Formula  Space group  Case  Method  Remark  Result
L12 GaFe$_3$  -  +1.5% [111] uniaxial strain  PBEsol+DMFT  -  highest long-lived on-site d-electron moment in the paramagnetic (PM) phase 1.679 Bohr magnetons; largest instantaneous d-shell magnetic moment 2.272 Bohr magnetons
ScAlO3 perovskite  Pnma  -  r2SCAN meta-GGA  -  constant-volume specific heat (Cv, 298 K) 0.721 J/g·K
ZnBeGe$_2$As$_4$  I$\bar{4}$, no. 82  -  r2SCAN meta-GGA  -  11 component of the elastic stiffness tensor in Voigt notation 121 GPa; 12 component of the elastic stiffness tensor in Voigt notation 49.3 GPa; 13 component of the elastic stiffness tensor in Voigt notation 49.0 GPa; 33 component of the elastic stiffness tensor in Voigt notation 123 GPa; 44 component of the elastic stiffness tensor in Voigt notation 63.3 GPa; 66 component of the elastic stiffness tensor in Voigt notation 62.9 GPa
SnNi$_5$As$_2$  Immm, no. 71  -  r2SCAN+rVV10  -  volume 13 A^3/atom
Sn$_8$Cu$_7$Cs  P$\bar{3}$m1, no. 164  -  DFT-LDA  -  volume 21 A^3/atom
TiSrN$_2$  I$\bar{4}$2d, no. 122  -  r2SCAN-L  -  directionally averaged hole effective mass (harmonic mean) 1.363 m_0
scandium(III) iodide (ScI$_3$)  R$\bar{3}$, no. 148  Sc interstitial  HSE06 hybrid DFT  further charges may be stable  E(+3/+2) - E$_{VBM}$ 1.33 eV; E$_{CBM}$ - E(+3/+2) 1.72 eV; E(+2/+1) - E$_{VBM}$ 2.35 eV; E$_{CBM}$ - E(+2/+1) 0.69 eV; E(+1/0) - E$_{VBM}$ 2.61 eV; E$_{CBM}$ - E(+1/0) 0.44 eV
ScNiIn5  P4/mmm  -  r2SCAN meta-GGA  -  first-neighbor distance r(Ni–In) 2.69 Å; minimum In–In interatomic distance 2.93 Å; first-neighbor distance r(Sc–In) 3.13 Å